Calculated properties

According to r2SCAN, c-BN has a unit cell volume (Z = 4) of 47.18 Å³.